When rubidium indium diselenide (space group I4/mcm, tetragonal) is calculated with HSEsol, the net magnetic moment is 0.00 μB per formula unit.
When BaAg$_{2}$Ge$_{2}$ (space group I4/mmm, tetragonal) is calculated with PBEsol, the total magnetic moment per formula unit is 0.00 μB.